First-principles data

r2SCAN meta-GGA predicts that MgSc4ON4 [I4/m] has a total spin moment of 0.00 μB/formula unit. GGA-PBE gives LiSi2N3 [Cc] a total spin moment of 0.00 μB/formula unit.